DFT results

Formula  Symmetry  Functional  Result
Al₂B₃As₃P₂  Cm, monoclinic  PET-MAD-S 1.6+D3(BJ) (machine-learned potential)  conventional cell volume (20 atoms) 315.3 Å³; volume per atom 15.76 Å³
Sr₂SiGeS₆  Fm3̄m, cubic  WC  conventional cell volume 829.3 Å³; number of formula units Z 4
Zn₅Cu  P4/mmm, tetragonal  GGA-PBEsol  conventional cell volume 81.11 Å³; number of formula units Z 1
hcp Al  P6₃/mmc, hexagonal  r2SCAN meta-GGA  conventional cell volume (2 atoms) 32.04 Å³
Ti7In  Fm-3m  MS-B86bl  conventional cell volume 569.0 Å³; number of formula units Z 4
Heusler Ni₂MnSn  Fm3̄m, cubic  PET-OMATPES (a learned potential that was trained on r²SCAN), at its own relaxed structure and not DFT's  conventional cell volume (Z = 4) 218.6 Å³
magnesite (MgCO₃)  -  GGA-PBEsol  conventional cell volume (hexagonal axes, Z = 6) 279.3 Å³
tetradymite-type Sb₂Te₂Se  -  r²SCAN+D4  conventional cell volume (hexagonal axes) 504.9 Å³; number of formula units Z 3; volume per atom 33.66 Å³
Sc3SiSe2  P-3m1  r2SCAN meta-GGA  conventional cell volume (Z = 1) 123.8 Å³; volume per atom 20.64 Å³
CsLiCdTe2  I-4m2  PBEsol+D3(BJ)  conventional cell volume (10 atoms) 303.4 Å³
Cu2CdTiS2Se2  Fmm2  PET-OMat-S (machine-learned potential)  conventional cell volume 707.2 Å³; number of atoms in the cell 32; volume per atom 22.10 Å³
LaAuS  R3̄m, rhombohedral  r²SCAN+rVV10  conventional cell volume (hexagonal axes, 18 atoms) 459.9 Å³; volume per atom 25.55 Å³
Na₂PbNiO₄  C2/m, monoclinic  r²SCAN+U  conventional cell volume (Z = 12) 1138 Å³
FrCsAgGaF₆  F4̄3m, cubic  PET-MAD-S 1.6 (machine-learned potential)  conventional cell volume (Z = 4) 701.9 Å³
TaNb8  Immm  PET-MAD-S 1.6 (machine-learned potential)  conventional cell volume 328.2 Å³; number of atoms in the cell 18; volume per atom 18.23 Å³
Ba₂SrIn₂O₆  C2/m, monoclinic  r2SCAN meta-GGA  conventional cell volume 418.8 Å³; number of formula units Z 2